Simulation summary

TeMoN₂Br₂ (No. 187) was studied in DFT-LDA (remark: doubtful), where its total spin moment per formula unit equals 0.00 μB. Pb₂₆BeS₂₇ (No. 160) was studied in r2SCAN meta-GGA, where its total spin moment per formula unit equals 0.00 μB. Within rev-vdW-DF2, TlBrO3 (R3m) is found to have a total spin moment per formula unit of 0.00 μB. Within r2SCAN meta-GGA, CaTb₃Mn₄O₁₂ (No. 6) (remark: 4f moments left out) is found to have a total spin moment per formula unit of 15.0 μB. Within PBEsol+SOC, Sr₈Ir₄CoPt₃ (No. 160) (remark: another spin order may be lower) is found to have a total spin moment per formula unit of 1.99 μB. Within DFT (PBEsol), Sr₂SnIrO₆ (No. 12) (remark: another spin order may be lower) is found to have a total spin moment per formula unit of 0.83 μB. Within r2SCAN+rVV10, EuCl2·2H2O (C2/m) (remark: the magnetic order is undecided) is found to have a total spin moment per formula unit of 7.00 μB. Within r2SCAN meta-GGA, Ga₃AlN₄ (No. 156) is found to have a total spin moment per formula unit of 0.00 μB.